double perovskite Ba2ZnMoO6, O-site N by r²SCAN with HSE06 band edges -> number of unpaired electrons in the +3 charge state 0.00, number of unpaired electrons in the +2 charge state 1, number of unpaired electrons in the +1 charge state 0.00, number of unpaired electrons in the -1 charge state 0.00
cubic Ca3Zn3Te2O12 (Ia-3d), Zn-on-Te antisite by r²SCAN with HSE06 band edges -> number of unpaired electrons in the 0 charge state 2, number of unpaired electrons in the -2 charge state 2, number of unpaired electrons in the -3 charge state 1, number of unpaired electrons in the -4 charge state 0.00
Cs2Ni3S4 (P63/mmc), interstitial H by r²SCAN+rVV10 with HSE06 band edges -> number of unpaired electrons in the +1 charge state 0.00, number of unpaired electrons in the 0 charge state 1, number of unpaired electrons in the -1 charge state 2
monoclinic C6H6NNaO3S (P2_1/c), vacant H site, Wyckoff 4e, x = 0.14, y = 0.08, z = 0.8 by r²SCAN+rVV10 with HSE06 band edges (remark: further charges may be stable) -> number of unpaired electrons in the 0 charge state 1, number of unpaired electrons in the -1 charge state 0.00
monoclinic Sr5SeS4 (C2/m), S-site N, on the 4i (0.2, 0, 0.3) site by r²SCAN+rVV10 with HSE06 band edges (remark: further charges may be stable) -> number of unpaired electrons in the +2 charge state 1, number of unpaired electrons in the 0 charge state 1, number of unpaired electrons in the -1 charge state 0.00
orthorhombic UO2Cl2 (uranyl chloride) (Pnma), vacant O site, Wyckoff position 4c at (0.3, 0.25, 0.94) by r²SCAN with HSE06 band edges (remark: further charges may be stable) -> number of unpaired electrons in the +2 charge state 0.00, number of unpaired electrons in the +1 charge state 1, number of unpaired electrons in the 0 charge state 2
monoclinic Sr2MgTeO6 (C2/m), Sr-site La by r²SCAN with HSE06 band edges (remark: further charges may be stable) -> number of unpaired electrons in the +1 charge state 0.00, number of unpaired electrons in the 0 charge state 1
rhombohedral molybdenum disulfide, Mo-on-S antisite, Wyckoff site 3a, x = 0, y = 0, z = 0.25 by r²SCAN+rVV10 with HSE06 band edges -> number of unpaired electrons in the +1 charge state 1, number of unpaired electrons in the 0 charge state 2, number of unpaired electrons in the -1 charge state 3
monoclinic LaCO (C2/m), vacant O site by r²SCAN with HSE06 band edges (remark: further charges may be stable) -> number of unpaired electrons in the +2 charge state 0.00, number of unpaired electrons in the +1 charge state 1, number of unpaired electrons in the 0 charge state 0.00
orthorhombic ZnInGaO4 (indium gallium zinc oxide) (Cmcm), vacant Zn site by r²SCAN with HSE06 band edges -> number of unpaired electrons in the +2 charge state 2, number of unpaired electrons in the 0 charge state 2, number of unpaired electrons in the -1 charge state 1, number of unpaired electrons in the -2 charge state 0.00
rhombohedral RbNa2TmF6 (rubidium sodium thulium fluoride) (R3), vacant F site, on the 9b lattice site at 0.01, 0.34, 0.13 by r²SCAN with HSE06 band edges -> number of unpaired electrons in the +1 charge state 0.00, number of unpaired electrons in the 0 charge state 1, number of unpaired electrons in the -1 charge state 0.00
Ruddlesden-Popper strontium orthostannate (I4/mmm), Sr-site Li by r²SCAN with HSE06 band edges -> number of unpaired electrons in the +1 charge state 0.00, number of unpaired electrons in the 0 charge state 1, number of unpaired electrons in the -1 charge state 0.00
HfZrO4 (HZO) (P-4m2), vacant Hf site by r²SCAN with HSE06 band edges -> number of unpaired electrons in the +4 charge state 0.00, number of unpaired electrons in the +3 charge state 1, number of unpaired electrons in the +2 charge state 0.00, number of unpaired electrons in the +1 charge state 1, number of unpaired electrons in the -4 charge state 0.00
Rh2O3(II)-type indium oxide, In-site vanadium by r²SCAN with HSE06 band edges (remark: further charges may be stable) -> number of unpaired electrons in the +2 charge state 0.00, number of unpaired electrons in the +1 charge state 1
monoclinic silicon arsenide, As-site C, on the 4i (0.33, 0, 0.33) site by r²SCAN+rVV10 with HSE06 band edges -> number of unpaired electrons in the 0 charge state 1, number of unpaired electrons in the -1 charge state 0.00
tetragonal YNbO4 (I41/a), interstitial Y by r²SCAN with HSE06 band edges (remark: further charges may be stable) -> number of unpaired electrons in the +3 charge state 0.00, number of unpaired electrons in the +2 charge state 1, number of unpaired electrons in the 0 charge state 1, number of unpaired electrons in the -1 charge state 0.00